Within r²SCAN, hexagonal Ir6MoTi (P-6m2, #187) is found to have an electron occupation of the 3d subshell per titanium atom of 2.9, a Ti 3d-band center vs. EF (occupied states) of -2.60 eV, an electron occupation of the 4d subshell per molybdenum atom of 5.2, a Mo 4d-band center vs. EF (occupied states) of -3.56 eV, an electron occupation of the 5d subshell per iridium atom of 7.8 and an Ir 5d-band center vs. EF (occupied states) of -3.71 eV.
Within r²SCAN, tetragonal Y5Ge3 (I4/mcm, #140) is found to have a magnetic ordering temperature in the mean-field approximation of 47 K and a Weiss temperature of 39 K.
orthorhombic Nb3Sc2Ge3 (Amm2, #38) was studied in r²SCAN, where its Sc 3d projected DOS at the Fermi level (states/eV per Sc atom) equals 0.46, its Nb 4d projected DOS at the Fermi level (states/eV per Nb atom) equals 0.73, its Ge 4s projected DOS at the Fermi level (states/eV per Ge atom) equals 0.012 and its Ge 4p projected DOS at the Fermi level (states/eV per Ge atom) equals 0.088.
trigonal Ti9O2N4 (P-3c1, #165) was studied in r²SCAN, where its plasma frequency equals 2.70 eV, its root mean square (RMS) electron velocity on the Fermi surface equals 2.73 ×10⁵ m/s, its bulk resistivity × electron mean free path equals 19.5 ×10⁻¹⁶ Ω m², its ωp,min equals 2.61 eV, its largest principal plasma frequency equals 2.87 eV and its product of resistivity and electron mean free path along the most favourable axis equals 17.0 ×10⁻¹⁶ Ω m².
Within r²SCAN, trigonal PaFr2F6 (P-3m1, #164) is found to have an opposite-spin valence band edge below the VBM of 5.41 eV and a width of the fully spin-polarized energy window above the CBM of 0.06 eV.
Within r²SCAN, tetragonal Pd14VMg (P4/mmm, #123) is found to have a Vzz at the Mg nucleus of -0.06 ×10²¹ V/m², a Mg-site field-gradient asymmetry parameter of 0.00, a magnitude of the Mg quadrupole coupling constant of 0.298 MHz, a position of the highest-frequency peak in the magnesium NQR spectrum of 0.089 MHz, a Vzz at the V nucleus of -1.20 ×10²¹ V/m² and a V-site field-gradient asymmetry parameter of 0.00.
cubic Zn4N (Pm-3m, #221) was studied in vdW-DF-cx, where its bulk elastic modulus equals 107 GPa.
rhombohedral In2Sr4Ba (R-3m, #166) was studied in r²SCAN, where its plasma frequency equals 0.77 eV, its root mean square (RMS) electron velocity on the Fermi surface equals 3.04 ×10⁵ m/s, its bulk resistivity × electron mean free path equals 301 ×10⁻¹⁶ Ω m², its ωp,min equals 0.40 eV, its largest principal plasma frequency equals 0.90 eV and its product of resistivity and electron mean free path along the most favourable axis equals 237 ×10⁻¹⁶ Ω m².
tetragonal MnLaSb2 (P4/nmm, #129) was studied in PBEsol+DMFT, where its max. long-lived d moment (PM state) equals 3.585 μ_B and its maximum instantaneous local moment of a d shell equals 3.717 μ_B.
orthorhombic Mn2CsO4 (Pmmn, #59) was studied in r2SCAN+U, where its magnetization M equals 1.00 Bohr magnetons per atom.
Li3Bi2PuS6 (C2/m) was studied in HSE, where its calculated band gap equals 2.51 eV.
Within r2SCAN+rVV10, R-3m Bi2Te2Se(0001) on Pnma Sb2S3(100) is found to have a work of interfacial separation of 0.22 J/m^2, a closest atomic contact across the interface of 3.57 Å and an interface dipole (ID) of -0.07 eV.
Within r²SCAN, Rb2KTlF4 (P2/m) is found to have a mean Rb Bader volume of 25.6 Å3, a mean K Bader volume of 20.1 Å3, a mean Tl Bader volume of 29.5 Å3 and a mean F Bader volume of 17.4 Å3.
orthorhombic CrAsSe3 (Pnma, #62) was studied in r2SCAN+rVV10, where its upper limit of the phonon spectrum equals 290 1/cm, its maximum ωLO(Γ) equals 289 1/cm, its ⟨ωph⟩ equals 164 1/cm, its TD derived from the average phonon frequency equals 314 K, its widest gap in the phonon density of states equals 0 1/cm and its zero-point energy correction equals 30.4 meV/atom.
Conduction-band electrons in orthorhombic HfCuKS3 (Cmcm, #63) was studied in r2SCAN with spin–orbit coupling (remark: The undoped crystal's own electrons and holes change the coefficient by 10 μV/K or more up to 10¹⁸ per cm³ at 900 K, and the second set's often at heavier doping and lower temperature too. Those values hang on the gap, and on giving electrons and holes the same relaxation time. r2SCAN usually makes a gap too narrow. HSE06 gives these bands a gap of 1.64 eV), where its Seebeck coefficient at 900 K and a carrier concentration of 1e+18 cm⁻³ equals -472 μV/K, its Seebeck coefficient at 900 K and a carrier concentration of 1e+19 cm⁻³ equals -517 μV/K, its Seebeck coefficient at 900 K and a carrier concentration of 1e+20 cm⁻³ equals -324 μV/K and its Seebeck coefficient at 900 K and a carrier concentration of 1e+21 cm⁻³ equals -125 μV/K.
Within r2SCAN+rVV10, monoclinic ScAuBaSe3 (P21/m, #11) is found to have an electron occupation of the 5p subshell per barium atom of 6.0, a band center ε_5p − E_VBM of occupied Ba states of -13.26 eV, an electron occupation of the 5d subshell per gold atom of 9.7, a band center ε_5d − E_VBM of occupied Au states of -4.11 eV, an electron occupation of the 3d subshell per scandium atom of 1.6 and an electron occupation of the 4p subshell per selenium atom of 4.9.
6H-cesium nickel trifluoride was studied in HSE, where its calculated band gap equals 5.89 eV.
Within r²SCAN, Sc3TiRu4 (P4/mmm) is found to have a bulk elastic modulus of 168 GPa.
Within HSE06+D3(BJ), CuF3 (C2/m) is found to have a calculated band gap of 3.24 eV.
Within HSE, monoclinic beryllium diphosphide (P21/c, #14) (under 5 GPa) is found to have an a of 8.032 Å, a unit cell dimension b of 6.742 Å, a c of 6.929 Å, a theoretical density of 2.573 g/cm³ and a mean nearest-neighbour distance of 2.099 Å. In experiments on BeP2 (phase not stated) at ambient pressure, the density is 2.49 g/cm³.
Within r2SCAN+rVV10, P21/m HfSe3(001) on Pnma CaSc2O4(001) is found to have a work of interfacial separation of 0.423 J/m^2, a closest atomic contact across the interface of 2.78 Å and an interface dipole (ID) of -0.208 eV.
Fe7Al (I4/mmm) was studied in r²SCAN, where its rigidity modulus equals 69 GPa.
Sc5Co2 (C2/c) was studied in r²SCAN, where its bulk elastic modulus equals 75 GPa.
Within r²SCAN, In-site Ge in hexagonal Pb3InZr5 (P63/mcm, #193) (1 out of 4) is found to have an a of 8.881 Å, a c of 5.997 Å, an average of the 8 shortest interatomic distances from the doping site of 2.830 Å and a change in average atomic volume of -0.815 %.
monoclinic CrRbF3 (C2/m, #12) was studied in HSE, where its max. atomic spin moment ms equals 3.721 μ_B.
hexagonal Tc2La2Cl (P63/mmc, #194) was studied in r2SCAN+rVV10, where its volume-normalized absorption cross section of a small nanosphere in water (400–700 nm) equals 11 μm²/μm³ and its volume-normalized absorption cross section of a small nanosphere in water (700–1350 nm) equals 3.9 μm²/μm³.
Within BEEF-vdW, trigonal LaCsSe2O8 (P-3m1, #164) is found to have a calculated band gap of 3.89 eV.
Within r²SCAN, orthorhombic Al2Ga (Pnma, #62) is found to have a Ga 4s projected DOS at the Fermi level (states/eV per Ga atom) of 0.13, a Ga 4p projected DOS at the Fermi level (states/eV per Ga atom) of 0.27 and an Al 3p projected DOS at the Fermi level (states/eV per Al atom) of 0.24.
Interstitial H in ZnSnF6 (R-3) was studied in DD-RSH-CAM, where its (-1/+1) thermodynamic transition level above the valence band edge equals 8.85 eV and its (-1/+1) thermodynamic transition level below the conduction band edge equals 1.90 eV.
Within r²SCAN, trigonal Pt2Ni (P-3m1, #164) is found to have a Ni spin moment magnitude (with SOC) of 1.14 μ_B and a Pt spin moment magnitude (with SOC) of 0.17 μ_B.
orthorhombic Sn2InPt2RhY3 (Amm2, #38) was studied in r²SCAN, where its real permittivity ε′ at 633 nm equals 10 and its ε″(633 nm) equals 17.
Within r2SCAN+rVV10 and HSE06, triclinic Pb2K3Cl8 (P-1, #2) is found to have a ν of the strongest IR band of 79 1/cm, an IIR of the strongest band of 431 km/mol, an IR intensity summed over all modes of 1663 km/mol and a highest LO frequency of the IR-active modes of 220 1/cm.